Au4Si (I-42m)
functional: r2SCAN meta-GGA
ΔEf: -0.02 eV/atom

Fm-3m ZrO2(111) on Pn-3m Cu2O(111)
functional: r2SCAN+rVV10
work of interfacial separation: 1.30 J m-2
minimum interfacial distance: 1.92 Å
interfacial dipole: 0.06 eV

Sc2InC (R-3m)
functional: r2SCAN meta-GGA
reflectance at 450 nm: 46 %
reflectance at 550 nm: 47 %
reflectance at 633 nm: 48 %
reflectance at 650 nm: 49 %

Pd3Pt2Y (R-3m)
functional: r2SCAN meta-GGA
main component Vzz of the EFG tensor at Y: -2.06 ×10²¹ V/m²
(Vxx − Vyy)/Vzz at the Y site: 0.00
main component Vzz of the EFG tensor at Pd: 9.77 ×10²¹ V/m²
(Vxx − Vyy)/Vzz at the Pd site: 0.47
size of the Pd NMR quadrupolar coupling CQ: 156 MHz
highest-frequency Pd NQR line: 45.0 MHz

F6GaLiSn (P312)
functional: r2SCAN meta-GGA
energy spacing of the two uppermost valence bands: 2.88 eV

As2Hf3P2Ti (P3m1)
functional: r2SCAN meta-GGA
N_5d(EF) of Hf in states/(eV·Hf atom): 0.41
N_3d(EF) of Ti in states/(eV·Ti atom): 0.71
N_4s(EF) of As in states/(eV·As atom): 0.005
N_4p(EF) of As in states/(eV·As atom): 0.042
N_3p(EF) of P in states/(eV·P atom): 0.029

C15H10BrClO (P-1)
functional: r2SCAN+rVV10
ΔEf: -0.04 eV/atom

ErK3Sm2Te6 (C2/m)
functional: r2SCAN+rVV10
remark: 4f levels left out
energy above the convex hull: 2 meV per atom
density: 5.28 g cm⁻³
formation energy per atom including spin-orbit coupling: -1.645 eV/atom

HfZrAu8 (P4/m)
functional: PET-OMat-S (machine-learned potential)
bulk modulus: 145 GPa

Bi2ClHoO4 (P4/mmm)
functional: r2SCAN with spin–orbit coupling
S (undoped, τ ∝ 1/DOS, 900 K): -958 μV K⁻¹

NiP3W2 (C2/m)
functional: r2SCAN meta-GGA
ρ × λ (worst axis): 30.4 ×10⁻¹⁶ Ω m²

ordered Rb0.5Li0.5Cl (Cmcm)
functional: r2SCAN+rVV10
main component Vzz of the EFG tensor at Rb: -1.51 ×10²¹ V/m²
(Vxx − Vyy)/Vzz at the Rb site: 0.37
size of the Rb NMR quadrupolar coupling CQ: 4.86 MHz
highest-frequency Rb NQR line: 2.48 MHz
main component Vzz of the EFG tensor at Li: -0.037 ×10²¹ V/m²
(Vxx − Vyy)/Vzz at the Li site: 0.43

Cl6KNpRb2 (P2_1/c)
functional: r2SCAN+rVV10
magnetisation μ0M: 0.14 T

Au6InY (Pmm2)
functional: r2SCAN meta-GGA
main component Vzz of the EFG tensor at Y: 3.56 ×10²¹ V/m²
(Vxx − Vyy)/Vzz at the Y site: 0.34
main component Vzz of the EFG tensor at In: -2.03 ×10²¹ V/m²
(Vxx − Vyy)/Vzz at the In site: 0.40
size of the In NMR quadrupolar coupling CQ: 37.8 MHz
highest-frequency In NQR line: 6.22 MHz

B4MgOs3 (Cmcm)
functional: r2SCAN meta-GGA
elastic shear modulus: 165 GPa
Young's modulus (Y): 417 GPa
Poisson's ratio σ: 0.26
density: 12.6 g cm⁻³
B: 290 GPa
universal anisotropy factor AU: 0.23

Al7C3N3 (P63mc), at 300 K
functional: r2SCAN meta-GGA
ω at 50% κph accumulation: 157 cm^-1
ω at 90% κph accumulation: 341 cm^-1

Mg2CdZnO4 (P-4m2), -0.5% uniaxial strain along [001]
functional: optPBE-vdW
strain-induced change in total energy: 0.057 meV per atom
uniaxial normal stress (compression negative): -0.233 GPa

Mn2PdCuSb2 (R3m)
functional: r2SCAN meta-GGA
magnetization M: 1.51 Bohr magnetons per atom

NaH2PO4·H2O (Pna2_1)
functional: r2SCAN meta-GGA
Pugh's ductility index (B/G): 2.07
speed of sound (longitudinal): 5.24 km/s
transverse sound velocity: 2.84 km/s
mean sound speed: 3.17 km/s
ΘD: 440 K
amorphous limit of the lattice thermal conductivity: 1.3 W/(m·K)

As6Ga2Mn6Na3Te2 (P-3m1), (10-10)-oriented surface
functional: r2SCAN meta-GGA
γ_surf: 0.57 J m-2

C3H7NNiO7 (P2_12_12_1)
functional: r2SCAN+U+rVV10 shifted to the HSE06 gap
E_onset (direct absorption, α = 1/μm): 5.89 eV
calculated absorption onset energy minus bandgap: 0.05 eV
E_onset (direct absorption, α = 10/μm): 6.84 eV
absorption coefficient at 589 nm from direct transitions: 0.00 per μm
photovoltaic efficiency limit of a 0.5 μm film from direct optical transitions: 0.0 %

4H-CSi, complex formed by a C-on-Si antisite and an O interstitial defect
functional: HSE06 hybrid DFT
remark: C_Si–O_i can rearrange into a lower defect
net spin magnetic moment ms at defect charge 0: 0 μB

B1 SeSr
functional: AMSET without the carriers' screening of phonons (r2SCAN's bands fitted to HSE06's, with spin-orbit coupling)
μp at 600 K from AMSET: 6 cm²/(V s)
AMSET power factor S²σ at optimal hole doping at 600 K: 4.0 μW/(cm K²)
Seebeck coefficient calculated with AMSET at 600 K and a hole concentration of 10¹⁹ cm⁻³: 391 μV K⁻¹
ZT_max (p-type, T = 600 K, κph assumed): 0.20
AMSET hole mobility along the second-best axis at 600 K: 6 cm²/(V s)
hole POP scattering rate at 600 K (undoped crystal): 373.2 per ps

AlO5ScSi (P-1)
functional: r2SCAN meta-GGA
average volume per atom: 10.3 A^3/atom